With SevenNet-0 (machine-learned potential), we obtain for Ti2FeSn3 (Cmmm) (remark: not the ground state) a Voigt–Reuss–Hill shear modulus of 27.71 GPa, an E_Hill of 75.43 GPa, a Poisson's ratio (Voigt–Reuss–Hill average) of 0.361, a speed of sound (longitudinal, polycrystalline) of 4.358 km/s, a transverse wave speed cT in a polycrystalline solid of 2.031 km/s and a ΘD (elastic) of 247.1 K. With PET-OMat-S (machine-learned potential), we obtain for Ta4Cr2C3 (P3m1) a Voigt–Reuss–Hill shear modulus of 108.2 GPa, an E_Hill of 280.0 GPa, a stiffness matrix element C11 of 420.2 GPa, a stiffness matrix element C12 of 128.6 GPa, a stiffness matrix element C13 of 130.4 GPa and a stiffness matrix element C33 of 420.3 GPa. With PET-OMat-S (machine-learned potential), we obtain for TaV4Mo (Cmmm) a Voigt–Reuss–Hill shear modulus of 46.18 GPa, an E_Hill of 127.8 GPa, a Poisson's ratio (Voigt–Reuss–Hill average) of 0.384, a speed of sound (longitudinal, polycrystalline) of 5.206 km/s, a transverse wave speed cT in a polycrystalline solid of 2.260 km/s and a ΘD (elastic) of 310.2 K. With PET-OMat-S (machine-learned potential), we obtain for SrAu3Ga2 (P6/mmm) a Voigt–Reuss–Hill shear modulus of 22.26 GPa, an E_Hill of 60.49 GPa, a stiffness matrix element C11 of 88.08 GPa, a stiffness matrix element C12 of 44.84 GPa, a stiffness matrix element C13 of 69.28 GPa and a stiffness matrix element C33 of 148.0 GPa. Calculations on Mg2Cd3ZnO6 (C2) with PBEsol yield a Voigt–Reuss–Hill shear modulus of 21.45 GPa, an E_Hill of 59.64 GPa, a highest phonon frequency at q = 0 for the cell used in the calculation of 625.3 cm^-1, an enthalpy of mixing ΔH_mix from the P-4m2 end members Mg5ZnO6 and Cd5ZnO6 of 2.025 meV atom⁻¹, a Poisson's ratio (Voigt–Reuss–Hill average) of 0.390 and a speed of sound (longitudinal, polycrystalline) of 5.161 km/s. Calculations on HfGeS4 (I41/a) with PBEsol yield a Voigt–Reuss–Hill shear modulus of 40.61 GPa, an E_Hill of 107.6 GPa, a stiffness matrix element C11 of 178.0 GPa, a stiffness matrix element C12 of 75.20 GPa, a stiffness matrix element C13 of 63.51 GPa and a stiffness matrix element C33 of 163.2 GPa. Calculations on YRuSb2 (P4/nmm) with PET-MAD-S 1.6 (machine-learned potential) yield a Voigt–Reuss–Hill shear modulus of 41.64 GPa, an E_Hill of 107.3 GPa, a stiffness matrix element C11 of 149.4 GPa, a stiffness matrix element C12 of 72.20 GPa, a stiffness matrix element C13 of 55.97 GPa and a stiffness matrix element C33 of 108.1 GPa. Calculations on Hf3ZrIn2 (P-3m1) with PET-OMAD-S (machine-learned potential) yield a Voigt–Reuss–Hill shear modulus of 49.24 GPa, an E_Hill of 127.8 GPa, a highest phonon frequency at q = 0 for the cell used in the calculation of 173.8 cm^-1, an enthalpy of mixing ΔH_mix from the P63/mmc end members Zr2In and Hf2In of 0.936 meV atom⁻¹, a Poisson's ratio (Voigt–Reuss–Hill average) of 0.298 and a speed of sound (longitudinal, polycrystalline) of 3.910 km/s. Calculations on Fe4Co3NiPt4 (Imm2) with MACE-MPA-0 (machine-learned potential) yield a Voigt–Reuss–Hill shear modulus of 97.49 GPa, an E_Hill of 253.4 GPa, a highest phonon frequency at q = 0 for the cell used in the calculation of 250.1 cm^-1, an enthalpy of mixing ΔH_mix from the P63/mmc end members FeCoPt and FeNiPt of -0.909 meV atom⁻¹, a Poisson's ratio (Voigt–Reuss–Hill average) of 0.300 and a speed of sound (longitudinal, polycrystalline) of 5.099 km/s. Calculations on Cd5HgZn2S8 (P3m1) with Stillinger-Weber (force field) yield a Voigt–Reuss–Hill shear modulus of 37.58 GPa, an E_Hill of 95.97 GPa, a stiffness matrix element C11 of 126.8 GPa, a stiffness matrix element C12 of 45.64 GPa, a stiffness matrix element C13 of 43.15 GPa and a stiffness matrix element C33 of 127.6 GPa. Calculations on TaW6Cu (P4/mmm) with EAM (force field) yield a Voigt–Reuss–Hill shear modulus of 123.9 GPa, an E_Hill of 318.5 GPa, a stiffness matrix element C11 of 419.7 GPa, a stiffness matrix element C12 of 151.3 GPa, a stiffness matrix element C13 of 175.1 GPa and a stiffness matrix element C33 of 388.6 GPa. Calculations on RbZn2BO3Cl2 (R32) with SevenNet-0 (machine-learned potential) yield a Voigt–Reuss–Hill shear modulus of 10.51 GPa, an E_Hill of 27.59 GPa, a stiffness matrix element C11 of 77.67 GPa, a stiffness matrix element C12 of 33.54 GPa, a stiffness matrix element C13 of 15.16 GPa and a stiffness matrix element C33 of 15.93 GPa. Calculations on MgLaNO (P4/mmm) with PBEsol yield a Voigt–Reuss–Hill shear modulus of 71.19 GPa, an E_Hill of 179.8 GPa, a stiffness matrix element C11 of 187.0 GPa, a stiffness matrix element C12 of 70.59 GPa, a stiffness matrix element C13 of 88.48 GPa and a stiffness matrix element C33 of 300.4 GPa. With MACE-MPA-0 (machine-learned potential), we obtain for WMo3C4 (Pmm2) a Voigt–Reuss–Hill shear modulus of 172.9 GPa, an E_Hill of 452.2 GPa, a Poisson's ratio (Voigt–Reuss–Hill average) of 0.308, a speed of sound (longitudinal, polycrystalline) of 7.704 km/s, a transverse wave speed cT in a polycrystalline solid of 4.061 km/s and a ΘD (elastic) of 621.5 K. Calculations on Hg2Mg2SeTe3 (P3m1) with PET-OMat-S (machine-learned potential) yield a Voigt–Reuss–Hill shear modulus of 12.24 GPa, an E_Hill of 32.92 GPa, a stiffness matrix element C11 of 52.94 GPa, a stiffness matrix element C12 of 29.61 GPa, a stiffness matrix element C13 of 23.47 GPa and a stiffness matrix element C33 of 58.96 GPa. With SevenNet-l3i5 (machine-learned potential), we obtain for Zr3Ir2PdAl3 (P-62m) a Voigt–Reuss–Hill shear modulus of 25.88 GPa, an E_Hill of 73.52 GPa, a stiffness matrix element C11 of 219.4 GPa, a stiffness matrix element C12 of 154.5 GPa, a stiffness matrix element C13 of 146.2 GPa and a stiffness matrix element C33 of 144.3 GPa. Calculations on BaSr2SnO (P4/mmm) with MACE-MPA-0 (machine-learned potential) yield a Voigt–Reuss–Hill shear modulus of 31.17 GPa, an E_Hill of 75.73 GPa, a stiffness matrix element C11 of 79.54 GPa, a stiffness matrix element C12 of 32.16 GPa, a stiffness matrix element C13 of 22.91 GPa and a stiffness matrix element C33 of 83.18 GPa. Calculations on Sr2RuCuSi2 (P-4m2) with PET-MAD-S 1.6 (machine-learned potential) yield a Voigt–Reuss–Hill shear modulus of 21.55 GPa, an E_Hill of 50.07 GPa, a stiffness matrix element C11 of 96.29 GPa, a stiffness matrix element C12 of 13.52 GPa, a stiffness matrix element C13 of 21.42 GPa and a stiffness matrix element C33 of 15.18 GPa. Calculations on CdGePAs (I212121) with MACE-MPA-0 (machine-learned potential) yield a Voigt–Reuss–Hill shear modulus of 20.73 GPa, an E_Hill of 55.73 GPa, a Poisson's ratio (Voigt–Reuss–Hill average) of 0.344, a speed of sound (longitudinal, polycrystalline) of 4.213 km/s, a transverse wave speed cT in a polycrystalline solid of 2.055 km/s and a ΘD (elastic) of 236.3 K. Calculations on Hg4S2SeTe (R3m) with Stillinger-Weber (force field) yield a Voigt–Reuss–Hill shear modulus of 17.91 GPa, an E_Hill of 48.42 GPa, a stiffness matrix element C11 of 77.50 GPa, a stiffness matrix element C12 of 42.12 GPa, a stiffness matrix element C13 of 41.10 GPa and a stiffness matrix element C33 of 88.03 GPa. With PET-OMat-S (machine-learned potential), we obtain for Nb4Co (I4/m) a Voigt–Reuss–Hill shear modulus of 33.95 GPa, an E_Hill of 95.84 GPa, a stiffness matrix element C11 of 230.7 GPa, a stiffness matrix element C12 of 158.0 GPa, a stiffness matrix element C13 of 147.8 GPa and a stiffness matrix element C33 of 252.0 GPa. With r2SCAN, we obtain for K4ThSe4 (C2/m) a Voigt–Reuss–Hill shear modulus of 9.60 GPa, an E_Hill of 24.77 GPa, a Poisson's ratio (Voigt–Reuss–Hill average) of 0.290, a speed of sound (longitudinal, polycrystalline) of 3.050 km/s and a transverse wave speed cT in a polycrystalline solid of 1.659 km/s. With PET-OMat-S (machine-learned potential), we obtain for W2Mo2Si5Ge3 (I4mm) a Voigt–Reuss–Hill shear modulus of 143.6 GPa, an E_Hill of 343.5 GPa, a highest phonon frequency at q = 0 for the cell used in the calculation of 389.2 cm^-1, an enthalpy of mixing ΔH_mix from the P4/mmm end members WMoGe4 and WMoSi4 of 28.67 meV atom⁻¹, a Poisson's ratio (Voigt–Reuss–Hill average) of 0.196 and a speed of sound (longitudinal, polycrystalline) of 6.530 km/s. Calculations on TaNbMn (Ima2) with MACE-MPA-0 (machine-learned potential) yield a Voigt–Reuss–Hill shear modulus of 50.13 GPa, an E_Hill of 139.5 GPa, a highest phonon frequency at q = 0 for the cell used in the calculation of 254.4 cm^-1, an enthalpy of mixing ΔH_mix from the I4/mcm end members Nb2Mn and Ta2Mn of 2.415 meV atom⁻¹, a Poisson's ratio (Voigt–Reuss–Hill average) of 0.391 and a speed of sound (longitudinal, polycrystalline) of 4.992 km/s. Calculations on HgMg5S4Te2 (R3) with PET-MAD-S 1.6+D3(BJ) (machine-learned potential) yield a Voigt–Reuss–Hill shear modulus of 17.61 GPa, an E_Hill of 47.17 GPa, a stiffness matrix element C11 of 74.88 GPa, a stiffness matrix element C12 of 38.83 GPa, a stiffness matrix element C13 of 34.29 GPa and a stiffness matrix element C33 of 76.15 GPa. Calculations on loellingite iron diarsenide (external pressure of 2 GPa) with PBEsol yield a Voigt–Reuss–Hill shear modulus of 126.7 GPa, an E_Hill of 304.3 GPa, a Poisson's ratio (Voigt–Reuss–Hill average) of 0.201, a speed of sound (longitudinal, polycrystalline) of 6.570 km/s and a transverse wave speed cT in a polycrystalline solid of 4.021 km/s. Calculations on Mg3HgS4 (P-43m) with PET-MAD-S 1.6 (machine-learned potential) yield a Voigt–Reuss–Hill shear modulus of 18.92 GPa, an E_Hill of 51.14 GPa, a stiffness matrix element C11 of 71.14 GPa, a stiffness matrix element C12 of 50.49 GPa, a stiffness matrix element C44 of 28.35 GPa and a Poisson's ratio (Voigt–Reuss–Hill average) of 0.351. With MACE-MPA-0 (machine-learned potential), we obtain for Sr2CdTeO6 (Fm-3m) a Voigt–Reuss–Hill shear modulus of 37.38 GPa, an E_Hill of 100.6 GPa, a stiffness matrix element C11 of 198.4 GPa, a stiffness matrix element C12 of 63.33 GPa, a stiffness matrix element C44 of 24.59 GPa and a Poisson's ratio (Voigt–Reuss–Hill average) of 0.345. Calculations on RbAgC2 (P42/mmc) with PET-MAD-S 1.6 (machine-learned potential) yield a Voigt–Reuss–Hill shear modulus of 11.96 GPa, an E_Hill of 31.16 GPa, a stiffness matrix element C11 of 154.3 GPa, a stiffness matrix element C12 of 7.20 GPa, a stiffness matrix element C13 of 6.96 GPa and a stiffness matrix element C33 of 12.63 GPa. Calculations on BaO3 (Aea2) with PBEsol yield a Voigt–Reuss–Hill shear modulus of 17.73 GPa, an E_Hill of 47.82 GPa and a Poisson's ratio (Voigt–Reuss–Hill average) of 0.349. Calculations on Sn7S5Se2 (R-3m) with PET-OMat-S (machine-learned potential) yield a Voigt–Reuss–Hill shear modulus of 24.00 GPa, an E_Hill of 62.57 GPa, a stiffness matrix element C11 of 85.00 GPa, a stiffness matrix element C12 of 31.44 GPa, a stiffness matrix element C13 of 44.18 GPa and a stiffness matrix element C33 of 68.18 GPa. With PET-OMat-S (machine-learned potential), we obtain for Sc2Se2Te (Immm) a Voigt–Reuss–Hill shear modulus of 27.09 GPa, an E_Hill of 67.52 GPa, a Poisson's ratio (Voigt–Reuss–Hill average) of 0.246, a speed of sound (longitudinal, polycrystalline) of 4.190 km/s, a transverse wave speed cT in a polycrystalline solid of 2.431 km/s and a ΘD (elastic) of 267.0 K.